Computed values

Compound & Space group & System & Functional & Work function [eV] \\
\hline
rhombohedral Sc$_{4}$PdAgZn$_{2}$(10-11) surface & R-3m & terminated by a half-occupied layer of Ag, with Sc beneath & DFT-r2SCAN & 3.51 \\